First-principles data

Measurements on Cu2GeS3 (Cc) find a heat capacity of 151 J/(mol K) (300 K). With r2SCAN, harmonic, at constant volume, we obtain for monoclinic Cu₂GeS₃ a harmonic phonon specific heat C_ph at 298 K using the r2SCAN functional of 135.6 J/(mol K).
With r2SCAN+rVV10, quasi-harmonic to first order, at constant pressure, with the electrons' part, if any, we obtain for BeHf₂GeTe in P-6m2 a r2SCAN-calculated heat capacity Cp at 300 K of 112.0 J/(mol K).
With PET-OMAD-S (machine-learned potential), we obtain for YZrB4 in P6/mmm a lowest optical-branch frequency at the BZ center (negative for an imaginary mode) of 182.1 cm^-1, an orientation-averaged linear thermal expansion coefficient α_L(300 K) of 4.422 ppm/K, a linear thermal expansion coefficient perpendicular to the c axis at 300 K of 2.300 ppm/K, a linear thermal expansivity along c at 300 K of 8.664 ppm/K, a heat-capacity-weighted average of the mode Grüneisen parameters at 300 K of 0.989 and a heat capacity C_p at 300 K of 103.14 J/(mol K).
Calculations on SnPtRuSc in I-4m2 with PBEsol+DMFT yield a Sommerfeld coefficient of 2.600 mJ/(mol K²).
Calculations on Al₄MnLa in Pmma with r²SCAN yield a hull distance of 63 meV/atom, an atomisation energy per atom of 3.95 eV/atom, a total density of states (TDOS) at E_F of 0.28 per eV per atom, a bare electronic specific heat coefficient γ of 3.90 mJ/(mol K²) and a ρ of 4.42 g/cc.
Calculations on LuYB₂O₆ in R-3 with r2SCAN, harmonic, at constant volume yield a harmonic phonon specific heat C_ph at 298 K using the r2SCAN functional of 162 J/(mol K).
Calculations on CeFe4B4 in P42/n with r²SCAN yield a hull distance of 58 meV/atom, an atomisation energy per atom of 5.58 eV/atom, a total density of states (TDOS) at E_F of 0.88 per eV per atom, a bare electronic specific heat coefficient γ of 18.63 mJ/(mol K²) and a ρ of 7.10 g/cc.
With r²SCAN, we obtain for Ta2Ir2InSb in I-42d a S_vib(50 K) of 19.2 J/(mol K), a S_vib(100 K) of 69.6 J/(mol K), a S_vib(200 K) of 153.6 J/(mol K), a S_vib(298 K) of 208.8 J/(mol K), a S_vib(600 K) of 310.8 J/(mol K) and a S_vib(1000 K) of 387.0 J/(mol K).